Calculated properties

Task: estimate the r²SCAN+rVV10 result for stannite-type Cu2GeSe4Zn.
Answer: unit cell volume (Z = 2) 343.4 Å³

Task: estimate the DFT (PBEsol) result for the sodium mercury indium telluride Na3Hg2In3Te8 (space group P-4).
Answer: cell volume (Z = 1) 589.6 Å³

Task: estimate the DFT (r2SCAN) result for intermetallic Sc7Ni2Ga (space group P4_2/nmc).
Answer: unit-cell volume 1598 Å³ and number of formula units Z 8

Task: estimate the DFT (r2SCAN) result for FGd4Na5O16Si4 (space group I-4).
Answer: volume of the unit cell 743.4 Å³ and number of formula units Z 2

Q: What does DFT (r2SCAN) give for Pd5Ge (space group R32)?
A: The conventional cell volume (hexagonal axes) is 266.4 Å³, the number of atoms in the cell is 18 and the volume per atom is 14.80 Å³.

Q: What does SOGGA give for LaWN2 (space group C2/m)?
A: The unit-cell volume (Z = 2) is 111.0 Å³.

Q: What does DFT (PBEsol) give for pyrite-type PtBi2 (space group Pa-3)?
A: The cell volume is 303.8 Å³ and the number of atoms in the cell is 12.

Q: What does MACE-MPA-0+D3(BJ) (machine-learned potential) give for S3Sb2 (space group C2/m)?
A: The volume of the conventional unit cell (20 atoms) is 487.6 Å³.

Task: estimate the PBEsol+D3(BJ) result for the sodium indium aluminum selenide Na2InAlSe4 (space group I-4) (remark: doubtful: it relaxed to a cell whose proportions differ from the given one's by over 8%).
Answer: unit-cell volume 411.4 Å³, number of formula units Z 2 and volume per atom 25.71 Å³

Q: What does DFT (r2SCAN) give for Zr2RhZn (space group P4/mmm)?
A: The cell volume is 72.00 Å³ and the number of formula units Z is 1.

Task: estimate the DFT (PBE) result for intermetallic ScMgPd (space group P-62m).
Answer: unit cell volume 175.5 Å³, number of formula units Z 3 and volume per atom 19.50 Å³

Task: estimate the DFT (PBEsol) result for intermetallic YSc2Pd3 (space group P4/mmm).
Answer: volume of the conventional unit cell (6 atoms) 111.1 Å³